BaCuGe in P63/mmc by DFT-r2SCAN -> volume of the unit cell (6 atoms) 155.9 Å³
NbCu5 in Cmmm by r2SCAN+rVV10 -> volume of the unit cell 150.5 Å³, number of formula units Z 2, volume per atom 12.54 Å³
Hg2Sn2Se3Te in Amm2 by r2SCAN+rVV10 -> volume of the conventional unit cell 431.0 Å³, number of atoms in the cell 16
MgHg2Zn2S5 in R3m by DFT-r2SCAN -> cell volume V (hexagonal axes) 679.4 Å³, number of formula units Z 3
AlB3P3As in Pm by SevenNet-l3i5 (machine-learned potential) -> unit-cell volume 111.9 Å³, number of atoms in the cell 8
tetragonal NaNbO3 in P4/mbm by DFT (LDA) -> cell volume (Z = 2) 115.0 Å³, volume per atom 11.50 Å³
NbTi2C2Si in P-6m2 by PET-OMat-S (machine-learned potential) -> unit cell volume 149.5 Å³, number of formula units Z 2, volume per atom 12.46 Å³
BaMnSb2O8 in C2/m by MACE-MPA-0 (machine-learned potential) -> volume of the unit cell 392.0 Å³, number of atoms in the cell 24, volume per atom 16.33 Å³